## Cu₁₆Rh₄TiTa₃ in P4̄3m, cubic
SevenNet-l3i5 (machine-learned potential) results
unit cell volume (Z = 1): 307.4 Å³